Calculations on CdGaTaO5 (C2/c) with r²SCAN shifted to the HSE06 gap yield a photon energy hν at the 1 per micron onset of direct absorption of 4.51 eV, a theoretical energy difference ΔE (absorption onset minus band gap) of 0.38 eV, a photon energy hν at the 10 per micron onset of direct absorption of 5.21 eV, an optical absorption coefficient for vertical transitions at a wavelength of 589 nm of 0.00 per μm and a theoretical maximum power conversion efficiency of a 0.5 μm thick solar cell from direct absorption of 0.0 %.
Calculations on CsRbS (P4/nmm, tetragonal) with r²SCAN+rVV10 shifted to the HSE06 gap yield a photon energy hν at the 1 per micron onset of direct absorption of 3.51 eV, a theoretical energy difference ΔE (absorption onset minus band gap) of 0.55 eV, a photon energy hν at the 10 per micron onset of direct absorption of 3.83 eV, an optical absorption coefficient for vertical transitions at a wavelength of 589 nm of 0.00 per μm and a theoretical maximum power conversion efficiency of a 0.5 μm thick solar cell from direct absorption of 1.1 %.
Calculations on K3Pm2DySe6 (C2/m, monoclinic) with r²SCAN+rVV10 shifted to the HSE06 gap (remark: 4f levels left out) yield a photon energy hν at the 1 per micron onset of direct absorption of 3.34 eV, a theoretical energy difference ΔE (absorption onset minus band gap) of 0.68 eV, a photon energy hν at the 10 per micron onset of direct absorption of 3.46 eV, an optical absorption coefficient for vertical transitions at a wavelength of 589 nm of 0.00 per μm and a theoretical maximum power conversion efficiency of a 0.5 μm thick solar cell from direct absorption of 1.6 %.
Calculations on tachyhydrite (CaMg2Cl6·12H2O) with r²SCAN+rVV10 shifted to the HSE06 gap yield a photon energy hν at the 1 per micron onset of direct absorption of 6.85 eV, a theoretical energy difference ΔE (absorption onset minus band gap) of 0.07 eV, a photon energy hν at the 10 per micron onset of direct absorption of 7.51 eV, an optical absorption coefficient for vertical transitions at a wavelength of 589 nm of 0.00 per μm and a theoretical maximum power conversion efficiency of a 0.5 μm thick solar cell from direct absorption of 0.0 %.